{"compound": "Ti3Ir2Au2", "space_group": "I4/mmm", "method": "r2SCAN meta-GGA", "remark": "the magnetic order is undecided", "maximum magnetic moment on an individual atom [Bohr magnetons]": 0.59, "Js [T]": 0.15, "magnitude of the spin polarisation P at the Fermi energy [%]": 14, "min(E_non-FM) − EFM [meV per magnetic atom]": 4}
{"compound": "Mn11IrPd6", "space_group": "Pmm2, orthorhombic", "method": "r2SCAN meta-GGA", "remark": "the magnetic order is undecided", "maximum magnetic moment on an individual atom [Bohr magnetons]": 4.05, "Js [T]": 0.17, "magnitude of the spin polarisation P at the Fermi energy [%]": 4, "min(E_non-FM) − EFM [meV per magnetic atom]": -267}